At the r2SCAN meta-GGA level, AlZnAuCu₂ (space group P2₁/m) shows an abs(CQ) for Al of 5.63 MHz and a max. NQR freq. (Al) of 1.60 MHz.

According to r2SCAN meta-GGA, Ca2Ir2Sb (space group C2/c) has an abs(CQ) for Sb of 117 MHz and a max. NQR freq. (Sb) of 32.0 MHz.

At the r2SCAN meta-GGA level, Au₆ZrMg (space group C2/m) shows an abs(CQ) for Zr of 10.8 MHz and a max. NQR freq. (Zr) of 2.88 MHz.

According to r2SCAN meta-GGA, ZnBaF₆ (space group R3̄m) has an abs(CQ) for Zn of 1.42 MHz, a max. NQR freq. (Zn) of 0.426 MHz, a Vzz(F) of 21.2 ×10²¹ V/m² and a quadrupole asymmetry parameter for fluorine of 0.18.

At the r²SCAN+rVV10 level, AgBaSbSe₃ (space group C2/c) shows an abs(CQ) for Sb of 294 MHz and a max. NQR freq. (Sb) of 87.2 MHz.

At the r2SCAN meta-GGA level, MoTiB₄ (space group Immm) shows an abs(CQ) for Mo of 2.27 MHz, a max. NQR freq. (Mo) of 0.639 MHz, a Vzz(B) of 0.36 ×10²¹ V/m², a quadrupole asymmetry parameter for boron of 0.65, an abs(CQ) for B of 0.357 MHz and a max. NQR freq. (B) of 0.191 MHz.

At the r2SCAN meta-GGA level, GaSc₈S₄ (space group I4/m) shows an abs(CQ) for S of 2.27 MHz and a max. NQR freq. (S) of 1.19 MHz.

According to r2SCAN meta-GGA, Rh₅CrSc₂B₂ (space group P4/mbm) has an abs(CQ) for Cr of 10.8 MHz, a max. NQR freq. (Cr) of 5.41 MHz, a Vzz(B) of 0.29 ×10²¹ V/m², a quadrupole asymmetry parameter for boron of 0.84, an abs(CQ) for B of 0.286 MHz and a max. NQR freq. (B) of 0.159 MHz.

According to r2SCAN meta-GGA, AlZnNiCo (space group P4mm) has an abs(CQ) for Ni of 0.437 MHz, a max. NQR freq. (Ni) of 0.219 MHz, a Vzz(Zn) of -0.13 ×10²¹ V/m², a quadrupole asymmetry parameter for zinc of 0.00, an abs(CQ) for Zn of 0.378 MHz and a max. NQR freq. (Zn) of 0.113 MHz.

At the r²SCAN+U level, SrCo2SbF8 (space group P-1) shows an abs(CQ) for Co of 38.4 MHz, a max. NQR freq. (Co) of 7.53 MHz, a Vzz(Sb) of 4.53 ×10²¹ V/m², a quadrupole asymmetry parameter for antimony of 0.92, an abs(CQ) for Sb of 59.5 MHz and a max. NQR freq. (Sb) of 15.9 MHz.

According to r²SCAN+rVV10, Bi₂PdNaCs (space group Cmcm) has an abs(CQ) for Na of 2.03 MHz, a max. NQR freq. (Na) of 1.02 MHz, a Vzz(Bi) of 53.8 ×10²¹ V/m², a quadrupole asymmetry parameter for bismuth of 0.14, an abs(CQ) for Bi of 549 MHz and a max. NQR freq. (Bi) of 91.4 MHz.

According to r²SCAN+U, VZnSF₅ (space group P1̄) has an abs(CQ) for S of 28.8 MHz and a max. NQR freq. (S) of 15.9 MHz.